r2SCANh run on SrYBi₃Nb₂O₁₁Te (P2₁) finished: calculated minimum direct band gap = 2.23 eV, density = 7.29 g/cm^3, energy above the convex hull of competing phases = 38 meV/atom
hybrid DFT (HSE06) run on K₃Ce₃NpS₈ (R-3m) finished: calculated minimum direct band gap = 2.44 eV
DFT (r2SCAN) run on glaserite-type K₃TmV₂O₈ (remark: 4f levels left out) finished: calculated minimum direct band gap = 3.91 eV
DFT (r2SCAN) run on Y₂Cu₂O₂TeS (P4mm) finished: calculated minimum direct band gap = 1.48 eV, bandgap calculated with spin–orbit coupling (SOC) = 1.34 eV